Calculated properties

Within DFT (r2SCAN), Ce2RuZn4 (P4/nmm) is found to have an absolute value of eQV_zz/h at the zinc nucleus of 11.6 MHz and a highest zero-field quadrupole resonance frequency of the Zn nuclei of 3.27 MHz.